{"formula": "monoclinic Mg4AgGa", "sg": "C2/m", "xc": "r²SCAN", "ε1 at 633 nm": -29, "ε″(633 nm)": 18}
{"formula": "orthorhombic WPd6Pt", "sg": "Amm2", "xc": "r²SCAN", "ε1 at 633 nm": -3.7, "ε″(633 nm)": 29}
{"formula": "cubic TiCu4Au", "sg": "F-43m", "xc": "r²SCAN", "ε1 at 633 nm": 2.7, "ε″(633 nm)": 24}
{"formula": "rhombohedral CoIr", "sg": "R-3m", "xc": "r²SCAN", "ε1 at 633 nm": -20, "ε″(633 nm)": 33}